{"formula": "HfSTe", "sg": "No. 156", "xc": "rev-vdW-DF2", "unit-cell volume [Å³]": 156.1, "number of atoms in the cell": 6, "volume per atom [Å³]": 26.01}
{"formula": "Cs4AuI2Cl", "sg": "No. 10", "xc": "r2SCAN meta-GGA", "cell volume V (Z = 1) [Å³]": 414.6}
{"formula": "LiCoFeO3", "sg": "No. 12", "xc": "r2SCAN+U", "conventional cell volume [Å³]": 220.6, "number of formula units Z": 4, "volume per atom [Å³]": 9.190}
{"formula": "Zn2Cd2S3Se", "sg": "No. 25", "xc": "HSE06 hybrid DFT", "conventional cell volume [Å³]": 187.0, "number of atoms in the cell": 8}
{"formula": "CdMnO2", "sg": "No. 47", "xc": "DFT (PBE)", "volume of the unit cell (Z = 1) [Å³]": 49.80}
{"formula": "Ca2Al2Sn2O9", "sg": "No. 60", "xc": "r2SCAN meta-GGA", "unit cell volume (Z = 4) [Å³]": 738.0}
{"formula": "HfInS2", "sg": "No. 166", "xc": "mBEEF", "unit cell volume (hexagonal axes, Z = 3) [Å³]": 300.8}
{"formula": "stannite-type CZGeSe", "xc": "revPBE+D3", "cell volume (16 atoms) [Å³]": 340.2, "volume per atom [Å³]": 21.26}
{"formula": "In2GaAlSb4", "sg": "No. 6", "xc": "PET-MAD-S 1.6 (machine-learned potential)", "volume of the conventional unit cell [Å³]": 256.5, "number of formula units Z": 1, "volume per atom [Å³]": 32.06}
{"formula": "MoTiCSi", "sg": "R3m", "xc": "DFT (PBEsol)", "unit cell volume (hexagonal axes) [Å³]": 153.2, "number of formula units Z": 3, "volume per atom [Å³]": 12.77}
{"formula": "CuInTe2 (copper indium ditelluride)", "sg": "No. 12", "xc": "PET-OMAD-S (machine-learned potential)", "conventional cell volume [Å³]": 191.3, "number of formula units Z": 2}
{"formula": "Ti2GaN", "sg": "No. 194", "xc": "r2SCAN meta-GGA", "volume of the conventional unit cell (8 atoms) [Å³]": 103.1}
{"formula": "V5Cr4Pd", "sg": "No. 123", "xc": "r2SCAN meta-GGA", "unit-cell volume [Å³]": 131.1, "number of atoms in the cell": 10}
{"formula": "Sc2Zr3Ge4", "sg": "Pnma", "xc": "r2SCAN meta-GGA", "unit cell volume [Å³]": 713.5, "number of formula units Z": 4}
{"formula": "layered perovskite Li2SrTa2O7", "sg": "No. 139", "xc": "DFT-LDA", "volume of the unit cell [Å³]": 274.9, "number of atoms in the cell": 24}
{"formula": "antifluorite Mg2Sn", "sg": "Fm-3m", "xc": "r2SCAN meta-GGA", "unit-cell volume (Z = 4) [Å³]": 307.6, "volume per atom [Å³]": 25.63}
{"formula": "K2Pd3As", "sg": "No. 166", "xc": "r2SCAN meta-GGA", "volume of the unit cell (hexagonal axes) [Å³]": 354.6, "number of atoms in the cell": 18}
{"formula": "InNiSn", "sg": "No. 216", "xc": "OFR2", "unit cell volume [Å³]": 231.2, "number of formula units Z": 4}
{"formula": "SrBaHf2O6", "sg": "No. 123", "xc": "DFT (PBE)", "conventional cell volume (10 atoms) [Å³]": 144.6}
{"formula": "AuBi", "sg": "P21/m", "xc": "DFT (PBEsol)", "unit cell volume [Å³]": 94.44, "number of formula units Z": 2}
{"formula": "Mg2Sc2Ir4B", "sg": "No. 139", "xc": "r2SCAN meta-GGA", "volume of the conventional unit cell [Å³]": 272.9, "number of atoms in the cell": 18}
{"formula": "LaIrGe3", "sg": "No. 107", "xc": "DFT (PBEsol)", "volume of the conventional unit cell [Å³]": 195.8, "number of formula units Z": 2}
{"formula": "Cu2O (red copper oxide)", "sg": "No. 224", "xc": "DFT (PBE)", "cell volume V [Å³]": 80.25, "number of formula units Z": 2, "volume per atom [Å³]": 13.37}
{"formula": "InGa3As4", "sg": "No. 121", "xc": "HSE06 hybrid DFT", "cell volume [Å³]": 387.8, "number of formula units Z": 2}